Calculated properties

compound	symmetry	case	functional	remark	result
Hf2RhIrGe2	Pmc21, orthorhombic	-	r2SCAN	-	energy above the convex hull 0.0 meV/atom; energy of cohesion 6.43 eV/atom; DOS at the Fermi level 0.62 per eV per atom; band-structure Sommerfeld coefficient γ_band 8.76 mJ/(mol K²); density ρ 13.47 g/cm^3; formation enthalpy with spin-orbit coupling -0.918 eV/atom
Zr3As2P	Immm, orthorhombic	-	r2SCAN	-	energy above the convex hull 84 meV/atom; energy of cohesion 5.73 eV/atom; DOS at the Fermi level 0.47 per eV per atom; band-structure Sommerfeld coefficient γ_band 6.60 mJ/(mol K²); density ρ 6.36 g/cm^3
Dy6FeTe2	P-62m, hexagonal	-	r2SCAN+rVV10	-	DOS at the Fermi level 0.72 per eV per atom; band-structure Sommerfeld coefficient γ_band 15.21 mJ/(mol K²); density ρ 9.06 g/cm^3; total magnetic moment μ_tot excluding 4f electrons 0.88 μB per formula unit; formation enthalpy with spin-orbit coupling -0.715 eV/atom
Mg2Zn3Si	R-3m	-	r2SCAN	-	energy above the convex hull 136 meV/atom; energy of cohesion 2.10 eV/atom; DOS at the Fermi level 0.28 per eV per atom; band-structure Sommerfeld coefficient γ_band 4.02 mJ/(mol K²); density ρ 4.63 g/cm^3
Ba2Cu2Se3	P4212, tetragonal	-	PET-MAD, harmonic, at constant volume, on a structure that the potential relaxed and DFT didn't	-	harmonic phonon heat capacity at 298 K calculated with a machine-learned potential 168.7 J/(mol K)
Ba2Ni3N2	Aea2	-	r2SCAN	-	energy of cohesion 4.44 eV/atom; DOS at the Fermi level 0.37 per eV per atom; band-structure Sommerfeld coefficient γ_band 6.09 mJ/(mol K²); density ρ 5.90 g/cm^3
TiNb2Sb	P42/mmc, tetragonal	-	r2SCAN	-	energy above the convex hull 27 meV/atom; energy of cohesion 5.39 eV/atom; DOS at the Fermi level 1.00 per eV per atom; band-structure Sommerfeld coefficient γ_band 9.44 mJ/(mol K²); density ρ 8.13 g/cm^3; formation enthalpy with spin-orbit coupling -0.362 eV/atom
VIr6Al5	Immm, orthorhombic	-	r2SCAN	-	energy above the convex hull 35 meV/atom; energy of cohesion 6.38 eV/atom; DOS at the Fermi level 0.16 per eV per atom; band-structure Sommerfeld coefficient γ_band 4.6 mJ/(mol K²); density ρ 13.66 g/cm^3; formation enthalpy with spin-orbit coupling -0.905 eV/atom
CdSeO4 (cadmium selenate)	Pmn21, orthorhombic	-	r2SCAN	-	heat capacity C_v at 50 K 29.4 J/(mol K); heat capacity C_v at 100 K 58.8 J/(mol K); heat capacity C_v at 200 K 93.0 J/(mol K); heat capacity C_v at 298 K 111.6 J/(mol K); heat capacity C_v at 600 K 136.2 J/(mol K); heat capacity C_v at 1000 K 144.0 J/(mol K)
Ca2FeN2	C2/m, monoclinic	-	r2SCAN	-	vibrational entropy S_vib at T = 50 K 4.5 J/(mol K); vibrational entropy S_vib at T = 100 K 23.5 J/(mol K); vibrational entropy S_vib at T = 200 K 68.5 J/(mol K); vibrational entropy S_vib at T = 298 K 106.0 J/(mol K); vibrational entropy S_vib at T = 600 K 183.5 J/(mol K); vibrational entropy S_vib at T = 1000 K 245.0 J/(mol K)
Ca2AlTaO6	P21/c	-	first-order quasi-harmonic phonons in HSE06 (with r2SCAN's k-mesh correction)	-	HSE06-calculated bulk modulus in the Reuss approximation at room temperature 182.5 GPa; average linear CTE (300–1000 K, HSE06) 10.0 ppm/K; mean linear thermal expansivity α_V/3 at room temperature from HSE06 8.5 ppm/K; thermodynamic Grüneisen parameter at room temperature calculated with the HSE06 hybrid functional 1.67; C_p(300 K) from HSE06 192 J/(mol K); isochoric temperature derivative of pressure at room temperature from the HSE06 hybrid functional 4.72 MPa/K
AlHfMgOx glass (Al:Hf:Mg = 39:37:24)	-	-	r2SCAN+rVV10	a learned potential made the glass	phonon entropy at room temperature 2.01 k_B per atom; zero point energy E_ZP 77.4 meV/atom
Ba3Rh4In4	I-43m, cubic	-	r2SCAN	-	energy above the convex hull 0.0 meV/atom; energy of cohesion 3.94 eV/atom; DOS at the Fermi level 0.80 per eV per atom; band-structure Sommerfeld coefficient γ_band 20.8 mJ/(mol K²); density ρ 7.50 g/cm^3
CaPtAuAl5	Imm2	-	r2SCAN	-	energy above the convex hull 47 meV/atom; energy of cohesion 4.33 eV/atom; DOS at the Fermi level 0.24 per eV per atom; band-structure Sommerfeld coefficient γ_band 4.56 mJ/(mol K²); density ρ 6.35 g/cm^3; formation enthalpy with spin-orbit coupling -0.697 eV/atom
MnGe2Se4	Pnma, orthorhombic	-	harmonic phonons (r2SCAN, with PBEsol+U's Born charges)	-	ratio of the frequencies just above and just below the lowest phonon gap in r2SCAN (1 for a gapless spectrum) 1.25; DFT-r2SCAN zero point energy 25.3 meV/atom; phonon entropy at 298 K calculated with r2SCAN 280.0 J/(mol K); r2SCAN harmonic phonon heat capacity at 298 K 167.3 J/(mol K)
La2RuFeSi4	Amm2, orthorhombic	-	PBEsol+DMFT	-	Sommerfeld parameter γ 13.088 mJ/(mol K²)
MoNi4	C2/m, monoclinic	-	PBEsol+DMFT	-	Sommerfeld parameter γ 63.10 mJ/(mol K²)
Co3NiTe8	R-3	-	PBEsol+DMFT	-	Sommerfeld parameter γ 27.41 mJ/(mol K²)
CaIn2As2	R-3m, rhombohedral	-	r2SCAN	-	298.15 K entropy 190.95 J/(mol K)
BaPdBi2	Cmcm	-	r2SCAN+rVV10	-	energy above the convex hull 0.0 meV/atom; energy of cohesion 3.70 eV/atom; DOS at the Fermi level 0.32 per eV per atom; band-structure Sommerfeld coefficient γ_band 3.04 mJ/(mol K²); density ρ 9.00 g/cm^3; formation enthalpy with spin-orbit coupling -0.745 eV/atom
V6InSn	Pm-3, cubic	double counting: fixed, bands: pbesol, kelvin: 600	PBEsol+DMFT at 600 K with a fixed double counting	-	share of the density of states projected onto magnetic ions at the poorer gap edge in dynamical mean-field theory (0 if there is no gap or a wide band sets it) 0.00 %; electronic heat capacity coefficient by DMFT 65.6 mJ/(mol K²)
Nb6CuAsP	P-6, hexagonal	-	PBEsol+DMFT	-	Sommerfeld parameter γ 23.139 mJ/(mol K²)
NbTe3	P21/m, monoclinic	-	r2SCAN+rVV10	-	energy above the convex hull 57 meV/atom; energy of cohesion 3.96 eV/atom; DOS at the Fermi level 0.35 per eV per atom; band-structure Sommerfeld coefficient γ_band 3.32 mJ/(mol K²); density ρ 7.22 g/cm^3; formation enthalpy with spin-orbit coupling -0.385 eV/atom
Zr3Rh2Ga4	P-6	-	r2SCAN	-	energy above the convex hull 0.0 meV/atom; energy of cohesion 5.19 eV/atom; DOS at the Fermi level 0.41 per eV per atom; band-structure Sommerfeld coefficient γ_band 8.82 mJ/(mol K²); density ρ 8.14 g/cm^3
PbNb2F11	Ibam, orthorhombic	-	r2SCAN	-	energy above the convex hull 35 meV/atom; energy of cohesion 4.96 eV/atom; DOS at the Fermi level 0.10 per eV per atom; band-structure Sommerfeld coefficient γ_band 3.4 mJ/(mol K²); density ρ 4.54 g/cm^3; formation enthalpy with spin-orbit coupling -3.122 eV/atom
tetragonal Ba2YCu3O6	-	-	r2SCAN	-	heat capacity C_v at 50 K 60 J/(mol K); heat capacity C_v at 100 K 137 J/(mol K); heat capacity C_v at 200 K 220 J/(mol K); heat capacity C_v at 298 K 254 J/(mol K); heat capacity C_v at 600 K 286 J/(mol K); heat capacity C_v at 1000 K 294 J/(mol K)
NiCu4Au5	P4/mmm, tetragonal	-	r2SCAN	-	energy above the convex hull 28 meV/atom; energy of cohesion 3.75 eV/atom; DOS at the Fermi level 0.35 per eV per atom; band-structure Sommerfeld coefficient γ_band 8.1 mJ/(mol K²); density ρ 14.97 g/cm^3; formation enthalpy with spin-orbit coupling -0.035 eV/atom
CaIrAl2	Cmcm, orthorhombic	-	r2SCAN	-	energy above the convex hull 22 meV/atom; energy of cohesion 4.86 eV/atom; DOS at the Fermi level 0.43 per eV per atom; band-structure Sommerfeld coefficient γ_band 4.00 mJ/(mol K²); density ρ 5.90 g/cm^3; formation enthalpy with spin-orbit coupling -0.759 eV/atom
Sc5Ge4	Pnma	-	r2SCAN, harmonic, at constant volume	-	r2SCAN harmonic phonon heat capacity at 298 K 210.6 J/(mol K)
CrCo3S6	R-3, rhombohedral	-	PBEsol+DMFT	-	Sommerfeld parameter γ 27.00 mJ/(mol K²)
Cs3Re3S4I4	Fm-3m, cubic	-	r2SCAN+rVV10	-	vibrational entropy S_vib at T = 50 K 137 J/(mol K); vibrational entropy S_vib at T = 100 K 272 J/(mol K); vibrational entropy S_vib at T = 200 K 458 J/(mol K); vibrational entropy S_vib at T = 298 K 582 J/(mol K); vibrational entropy S_vib at T = 600 K 818 J/(mol K); vibrational entropy S_vib at T = 1000 K 994 J/(mol K)
Zr9Ni11	I4/m	-	r2SCAN	-	energy above the convex hull 89 meV/atom; energy of cohesion 5.48 eV/atom; DOS at the Fermi level 0.58 per eV per atom; band-structure Sommerfeld coefficient γ_band 27.4 mJ/(mol K²); density ρ 7.68 g/cm^3